NbCoPd in Cmcm, orthorhombic by DFT-r2SCAN => energy above hull (E_hull) 26 meV per atom, cohesion energy 5.32 eV atom⁻¹, D(EF) 0.56 per eV per atom, γ_band 3.93 mJ/(mol K²), mass per unit volume 9.91 g/cm3
Rh2Ni(010) slab in Pmmn, orthorhombic, 9.2 Å film by PBEsol+DMFT => electronic specific heat coefficient 21.864 mJ/(mol K²)
PaHCl in R-3m, rhombohedral by r2SCAN+rVV10 => energy above hull (E_hull) 73 meV per atom, cohesion energy 4.59 eV atom⁻¹, D(EF) 0.63 per eV per atom, γ_band 4.44 mJ/(mol K²), mass per unit volume 8.41 g/cm3, ΔHf (incl. SOC) -1.095 eV atom⁻¹
Ta5Nb4 in I4/mmm, tetragonal by PBEsol+DMFT => electronic specific heat coefficient 29.556 mJ/(mol K²)
NbS2 in R-3m, rhombohedral by PBEsol+DMFT => electronic specific heat coefficient 5.145 mJ/(mol K²); vs experiment: NbS2 (phase not stated): Sommerfeld coefficient = 10.71 mJ/(mol K²)
Y4NiRh3 in Pmmm, orthorhombic by DFT-r2SCAN => energy above hull (E_hull) 18 meV per atom, cohesion energy 5.41 eV atom⁻¹, D(EF) 0.54 per eV per atom, γ_band 10.24 mJ/(mol K²), mass per unit volume 7.60 g/cm3
Rh3PdPt4 in I4/mmm, tetragonal by DFT-r2SCAN => energy above hull (E_hull) 15 meV per atom, cohesion energy 5.41 eV atom⁻¹, D(EF) 1.44 per eV per atom, γ_band 27.20 mJ/(mol K²), mass per unit volume 16.85 g/cm3, ΔHf (incl. SOC) -0.026 eV atom⁻¹
CuIrTeO6 in C2/c, monoclinic by r2SCAN+U => energy above hull (E_hull) 96 meV per atom, D(EF) 0.30 per eV per atom, γ_band 6.39 mJ/(mol K²), mass per unit volume 7.82 g/cm3, ΔHf (incl. SOC) -0.941 eV atom⁻¹
Ca3Ag2Zn2P4 in P-3m1, trigonal by DFT-r2SCAN => energy above hull (E_hull) 42 meV per atom, cohesion energy 3.41 eV atom⁻¹, D(EF) 0.03 per eV per atom, γ_band 0.8 mJ/(mol K²), mass per unit volume 4.40 g/cm3
Sc5Ru4Ge in P4/mmm by DFT-r2SCAN => energy above hull (E_hull) 25 meV per atom, cohesion energy 5.57 eV atom⁻¹, D(EF) 0.51 per eV per atom, γ_band 11.9 mJ/(mol K²), mass per unit volume 6.97 g/cm3
Ho4Ni11In20 in C2/m, monoclinic by DFT-r2SCAN => energy above hull (E_hull) 10 meV per atom, D(EF) 0.38 per eV per atom, γ_band 31.2 mJ/(mol K²), mass per unit volume 9.14 g/cm3
CuCdAlTe3 in Cm, monoclinic by r2SCAN+rVV10 => constant-volume heat capacity (Cv, 50 K) 64.2 J/(mol K), constant-volume heat capacity (Cv, 100 K) 106.8 J/(mol K), constant-volume heat capacity (Cv, 200 K) 135.0 J/(mol K), constant-volume heat capacity (Cv, 298 K) 142.2 J/(mol K), constant-volume heat capacity (Cv, 600 K) 147.6 J/(mol K), constant-volume heat capacity (Cv, 1000 K) 148.8 J/(mol K)